## Ca60Al40 (amorphous)
Experimental results
Sommerfeld coefficient: 2 ×10⁻⁴ k_B/K per atom